* monoclinic HfO2 (space group P21/c), C on O's site next to Sr on Hf's site: PBE0 binding energy E_b (C_O⁴⁺ + Sr_Hf²⁻ → (C_O-Sr_Hf)²⁺, positive = bound) 2.72 eV, binding energy E_b (C_O⁺ + Sr_Hf²⁻ → (C_O-Sr_Hf)⁻, positive = bound) 1.20 eV, binding energy E_b (C_O⁰ + Sr_Hf²⁻ → (C_O-Sr_Hf)²⁻, positive = bound) 0.65 eV, binding energy E_b (C_O⁻ + Sr_Hf²⁻ → (C_O-Sr_Hf)³⁻, positive = bound) -0.47 eV, binding energy E_b (C_O²⁻ + Sr_Hf²⁻ → (C_O-Sr_Hf)⁴⁻, positive = bound) -1.74 eV
* Ca4MgIr (space group C2/c): r2SCAN meta-GGA mean atomic volume 31.3 Å3/atom
* ruthenium tetracarbonyl (space group Ibam): HSE06 hybrid DFT theoretical E_gap 3.11 eV
* SrHBr(001)/Sb2Se3(100) heterostructure: r²SCAN+rVV10 with HSE06 band edges valence band offset of SrHBr with respect to Sb2Se3 -1.40 eV, conduction band offset of SrHBr with respect to Sb2Se3 2.04 eV
* Cr3Si-type Nb3Rh: r2SCAN meta-GGA ⟨q_Bader⟩(Nb) 0.61 e, ⟨q_Bader⟩(Rh) -1.82 e
* MnNi3 (space group Cmmm): r2SCAN meta-GGA total magnetic moment per atom 1.43 μB per atom; vs experimental value: Ni0.75Mn0.25 (Pm-3m): saturation moment per atom = 1.02 μB (atomically ordered)
* La2MnRhO6 (space group C2/m): r²SCAN+U energy above the hull (EAH) 20 meV per atom, volumetric mass density 7.16 g/cm³
* Mn3Pd2Au4 (space group P-1): r2SCAN meta-GGA N_3d(E_F) of Mn in states/(eV·Mn atom) 0.24, N_4d(E_F) of Pd in states/(eV·Pd atom) 0.17, N_5d(E_F) of Au in states/(eV·Au atom) 0.058